Ti6Al2C (Fm-3m) | MACE-MPA-0 (machine-learned potential) | volume of the unit cell 549.3 Å³ | number of formula units Z 4
LuMn2Si2 (I4/mmm) | MACE-MPA-0 (machine-learned potential) | volume of the unit cell (10 atoms) 152.0 Å³ | volume per atom 15.20 Å³
BaLaAgSe3 (Pnma) | r2SCAN+rVV10 | volume of the unit cell 666.0 Å³ | number of atoms in the cell 24
CrMnPt2Cd2 (Pm) | PBE | volume of the unit cell (6 atoms) 121.8 Å³
AgRhAsO6 (P-31c) | r2SCAN | volume of the unit cell 201.2 Å³ | number of formula units Z 2
Sn3CdS4 (C2/m) | rev-vdW-DF2 | volume of the unit cell (32 atoms) 766.0 Å³
HfTa3Pd2Si4 (Cm) | PBEsol | volume of the unit cell (Z = 2) 303.3 Å³
LaMgAlS4 (Ama2) | r2SCAN | volume of the unit cell (Z = 4) 642.9 Å³